Simulation summary

DFT (r2SCAN) gives Fe5Pt (Cmmm, orthorhombic) (remark: metallic, and in good metals electrons carry most of the heat) a κe at 300 K (Wiedemann–Franz, PBEsol) of 180 W/m·K, a B/G of 2.34, a longitudinal sound velocity of 5.41 km s⁻¹, a transverse sound velocity of 2.82 km s⁻¹, a mean acoustic wave velocity of 3.16 km s⁻¹, a ΘD of 405 K and a minimum lattice thermal conductivity of 1.1 W/m·K.

DFT (r2SCAN) gives YRhNi (Imma, orthorhombic) an electron-phonon coupling constant λ of 0.411 and a 300 K electron mean free path of 4.405 nm.

DFT (r2SCAN) gives Au5GeBi2 (Cm, monoclinic) an average volume per atom of 21.3 A^3/atom.

r2SCAN+rVV10 predicts that Cs2NiVSe4 (C2/c, monoclinic) has a formation energy relative to the convex hull of 0.0 meV per atom, a cohesion energy of 3.86 eV per atom and a D_calc of 4.69 g/cm³.

DFT (r2SCAN) predicts that TiNbPdCu (P4mm) has a Drude plasma frequency of 4.26 eV, a √⟨v_F²⟩ of 4.19 ×10⁵ m/s, a product of resistivity and mean free path of 11.9 ×10⁻¹⁶ Ω m², a lowest plasma frequency ωp of 3.58 eV, an ωp,max of 4.56 eV and a ρ0λ along the best axis of 10.2 ×10⁻¹⁶ Ω m².

r2SCAN+rVV10 predicts that C3H10CdCl2O2S (Pna21, orthorhombic) has a ∂Eg/∂p of 34.8 meV/GPa, a calculated slope of Eg versus the natural logarithm of volume of -0.49 eV, a calculated slope of the minimum direct gap vs. ln(V/V0) of -0.48 eV and an inverse volume compressibility of 14.2 GPa.

DFT (PBEsol) gives Zr4P3N (Pm-3m, cubic) (remark: doubtful: the cell and its end members may not have kept one structure) an energy of mixing ΔE_mix (reference states: ZrP and ZrN, both in space group Fm-3m) of 259.8 meV per atom.

DFT (r2SCAN) predicts that Y2MgZrO6 (P21/c, monoclinic) has a G-modulus of 79 GPa and a Young's modulus of 204 GPa.

MACE-MPA-0 (machine-learned potential) predicts that Mn2C (Pnnm, orthorhombic) has a lowest ω_opt(Γ) (< 0 if imaginary) of 129.4 cm⁻¹.

DFT (r2SCAN) gives Ba2GaSi (Amm2) a resistivity × MFP, worst axis of 114 ×10⁻¹⁶ Ω m² and a current spin polarisation P of 8 %.

DFT (r2SCAN) gives glassy aluminum boron lanthanum oxynitride (B/(Al+B+La) = 0.39, La/(Al+B+La) = 0.08, N/(N+O) = 0.45) (remark: a learned potential made the glass) a zero-frequency dielectric constant of 9.42.

DFT (r2SCAN) predicts that ScTiSb (I4/mmm, tetragonal) has a d(log moment)/d(log volume) of 3.31 and an inverse volume compressibility of 82.8 GPa.

hybrid DFT (HSE06) gives Pb6CdSe7 (I4/mmm, tetragonal) a calculated band-gap energy of 0.91 eV.

DFT (r2SCAN) predicts that Sr8InGa2 (Imm2, orthorhombic) has a Vzz(In) of -7.54 ×10²¹ V/m², a quadrupole asymmetry parameter for indium of 0.35, a magnitude of the In quadrupole coupling constant of 141 MHz, a frequency of the uppermost In NQR line of 23.2 MHz, a Vzz(Ga) of 3.51 ×10²¹ V/m² and a quadrupole asymmetry parameter for gallium of 0.51.

DFT (r2SCAN) gives Hf2Zr2N3 (C2/m, monoclinic) an enthalpy of formation of -1.68 eV per atom.

DFT (r2SCAN) gives Ni2TeSe (Cm) an ε1 at 633 nm of -8.6 and an optical dielectric constant (imaginary part, 633 nm) of 11.